First-principles data

Crystal, Symmetry, Case, Theory, Remark, Result
Ca₅Si₇ (calcium silicide), P-62m, -, DFT (r2SCAN), -, average partial charge on calcium by Bader partitioning 1.34 e; average partial charge on silicon by Bader partitioning -0.96 e
Zr₃Be₂B₄ (zirconium beryllium boride), C2/m, -, DFT (r2SCAN), -, resistivity–mean free path product along the worst axis 14.2 ×10⁻¹⁶ Ω m²
Ca₃Ga₃Ge₂TaO₁₄, P321, interstitial H atom, the study of a defect in HSE06 (with r²SCAN's lattice and size correction), -, "donor ionisation energy EC − ED calculated with HSE06 1.07 eV; defect acceptor charge transition level (CTL) relative to EV from the HSE06 hybrid functional 4.43 eV; distance of the deepest charge transition level from the closer band edge, calculated with HSE06 1.07 eV; H⁺ interstitial formation energy at the valence band edge with respect to gas-phase H₂ (HSE06 hybrid functional) -2.86 eV"
CaNb₂O₄(010) (Pbcm) grown on MgNb₂O₆(100) (Pbcn), -, -, r²SCAN+rVV10, -, work of interfacial separation 3.01 J/m2; closest atomic contact across the interface 2.01 Å; interfacial dipole 0.27 eV
In-Ga compound InGa₂, R-3m, -, DFT (r2SCAN), -, "product of resistivity and electron mean free path in the ab plane 11.51 10⁻¹⁶ Ω m²; bulk resistivity × MFP, c direction 8.764 10⁻¹⁶ Ω m²"
YOF(0001) (R-3m) grown on Ca₃SiO(110) (Pnma), -, -, r²SCAN+rVV10 with HSE06 band edges, -, band offset VBM(YOF) − VBM(Ca₃SiO) -5.77 eV; band offset CBM(YOF) − CBM(Ca₃SiO) 0.340 eV
ordered Hf₀.₅Zr₀.₅S₂, P2/m, -1% uniaxial strain along [010], r²SCAN+D3(BJ), without LO-TO splitting, top zone-centre optical mode 349 cm⁻¹
Bi₂In₄S₉ (bismuth indium sulfide), P2₁/m, at 300 K, r²SCAN+rVV10, -, phonon thermal conductivity 0.81 W m⁻¹ K⁻¹; lattice thermal conductivity without isotope scattering 0.82 W m⁻¹ K⁻¹; lattice thermal conductivity including grain-boundary scattering (100 nm grains) 0.74 W m⁻¹ K⁻¹; lattice thermal diffusivity 0.50 mm²/s; volumetric specific heat at constant volume 1.63 MJ/(m³ K); heat-capacity-weighted anharmonic linewidth (% of frequency) 4.9
Sc₄PbC₂S, P-6m2, -, DFT (r2SCAN), -, magnitude of the S quadrupole coupling constant 3.67 MHz; highest-frequency S NQR line 1.83 MHz
Sc₇PbB₁₂Bi, Pmm2, -, r²SCAN+rVV10, -, magnetic moment per atom 0.00 μB per atom
Rb₄CdBr₆ (rubidium cadmium bromide), R-3c, "(10-11) facet, Br termination above 2 Rb, from the bulk band edges", r²SCAN+rVV10, -, surface ionization potential (IP) 5.83 eV
strontium metasilicate (SrSiO₃), Pna2₁, at 600 K, DFT (r2SCAN), -, lattice contribution to the thermal conductivity along a within one grain of size 100 nm 1.8 W m⁻¹ K⁻¹; κL along b in a single 100 nm grain 1.1 W m⁻¹ K⁻¹; c-axis κph within one 100 nm crystallite 2.2 W m⁻¹ K⁻¹
ZrVSi on ZnO(10-10), -, -, r²SCAN with HSE06 band edges, this method failed its lab check, Schottky barrier Φn 0.03 eV; Schottky barrier Φp 2.47 eV
TaTi3S4Se4, P3m1, -, GFN1-xTB (tight binding), doubtful: it relaxed to a cell whose proportions differ from the given one's by over 8%, volume 18.0 Å^3/atom
Ti2Rh2BiSb, Pm, -, DFT (r2SCAN), -, ⟨V_Bader⟩(Ti) 11.4 Å³; ⟨V_Bader⟩(Rh) 21.9 Å³; ⟨V_Bader⟩(Bi) 26.2 Å³; ⟨V_Bader⟩(Sb) 24.4 Å³
Rb₂Ca₂BiP (rubidium calcium bismuth phosphide), P4mm, -, r²SCAN+rVV10, -, magnitude of the Bi quadrupole coupling constant 188 MHz; highest-frequency Bi NQR line 31.3 MHz; P-site Vzz 0.88 ×10²¹ V/m²; EFG asymmetry parameter η at the P site 0.00
Rh2PtTi2Al2, R3m, 1 + 1 superlattice, PET-OMat-S (machine-learned potential), -, Debye temperature from elastic wave velocities 377.1 K
Ba2GeO2S2, P21/m, electrons, HSE06 with spin–orbit coupling, -, "Seebeck coefficient (1e+18 cm⁻³ doping, 300 K) -440 μV K⁻¹; Seebeck coefficient (1e+19 cm⁻³ doping, 300 K) -246 μV K⁻¹; Seebeck coefficient (1e+20 cm⁻³ doping, 300 K) -89 μV K⁻¹; Seebeck coefficient (1e+21 cm⁻³ doping, 300 K) -32 μV K⁻¹"
LiPb2NpTe4, P2/m, -, r²SCAN+rVV10, -, b-axis hole effective mass 0.20 m₀; hole eff. mass (19° from bc-plane normal) 0.37 m₀; valence-band hole effective mass at an angle of 19° to c 2.9 m₀
pyrochlore indium germanate, -, "Pt dopant on an In site, 1 in 8", r²SCAN+rVV10, -, net spin magnetisation per cell 1 μB; largest atomic spin magnetic moment 0.548 μB
Li2V3O5, P41, -, r²SCAN+U, -, largest altermagnetic splitting between spin-up and spin-down bands 0.19 eV; average AM spin splitting 0.036 eV; energy of the lowest non-altermagnetic order relative to the lowest altermagnetic order 24.1 meV per magnetic atom
ordered Hf₀.₅Zr₀.₅O₂, P4/nbm, -, DFT (r2SCAN), -, formation energy per atom -3.72 eV atom⁻¹
Hf₂ZrNi₄As₄ (hafnium zirconium nickel arsenide), Pm, -, DFT (r2SCAN), -, "ħω_p 1.03 eV; root-mean-square Fermi velocity 2.13 ×10⁵ m/s; λ × ρ0 108 ×10⁻¹⁶ Ω m²; ωp,min 0.78 eV; max. plasma freq. 1.18 eV; resistivity scaling figure of merit ρλ for the best axis 77.8 ×10⁻¹⁶ Ω m²"
LAO (LaAlO₃), Cmcm, "vacant La site, site 4a at 0 0 0", r²SCAN with HSE06 band edges, -, emission FWHM at 300 K for electron capture in charge state -2 0.72 eV